Calculated properties

[PET-OMAD-S (machine-learned potential)] Pb3S2Se4Sn3 [P-3m1], uniaxial strain ε = +0.75% along [1-100]: wavenumber of the lowest-lying optical phonon at the Brillouin zone centre (negative if imaginary) = 27.60 1/cm
[DFT (LDA)] Cu2ZrBi2 [P-3m1]: wavenumber of the lowest-lying optical phonon at the Brillouin zone centre (negative if imaginary) = 58.56 1/cm
[DFT-PBEsol] chalcopyrite AlCuSe2 [I-42d], uniaxial strain ε = +1.5% along [110]: wavenumber of the lowest-lying optical phonon at the Brillouin zone centre (negative if imaginary) = 60.73 1/cm
[DFT-PBEsol] ordered In0.25Al0.75P0.25Sb0.75 [Pmm2]: wavenumber of the lowest-lying optical phonon at the Brillouin zone centre (negative if imaginary) = 38.49 1/cm
[DFT-r2SCAN] AlFe2Zr2 [Immm], uniaxial strain ε = -3% along [100]: wavenumber of the lowest-lying optical phonon at the Brillouin zone centre (negative if imaginary) = 131.1 1/cm
[rVV10] Bi2Se4Sr3Te2 [R-3m], constrained to the Sr3Bi2S4Te2 lattice: wavenumber of the lowest-lying optical phonon at the Brillouin zone centre (negative if imaginary) = 29.44 1/cm
[PET-OMAD-S (machine-learned potential)] ordered Ba0.75Ca0.25S [Cmmm]: wavenumber of the lowest-lying optical phonon at the Brillouin zone centre (negative if imaginary) = 60.43 1/cm, lattice thermal conductivity at 300 K, averaged over x, y and z = 2.933 W/(m K), Tr(κL)/3 at 300 K with zero isotopic mass variance = 2.942 W/(m K)
[DFT-PBEsol] AlAs2Ga2N [I-4m2], under 5 GPa: wavenumber of the lowest-lying optical phonon at the Brillouin zone centre (negative if imaginary) = 60.79 1/cm
[DFT-r2SCAN] CeFeGe3 [I4mm], +1% uniaxial strain along [001]: wavenumber of the lowest-lying optical phonon at the Brillouin zone centre (negative if imaginary) = 98.19 1/cm
[DFT-PBEsol] Co2NiTi [P4/mmm]: wavenumber of the lowest-lying optical phonon at the Brillouin zone centre (negative if imaginary) = 197.4 1/cm
[DFT-PBEsol] CrGaMn2 [Fm-3m] (remark: doubtful): wavenumber of the lowest-lying optical phonon at the Brillouin zone centre (negative if imaginary) = 135.4 1/cm
[DFT-r2SCAN] CoSn2Y [Cmcm]: wavenumber of the lowest-lying optical phonon at the Brillouin zone centre (negative if imaginary) = 72.51 1/cm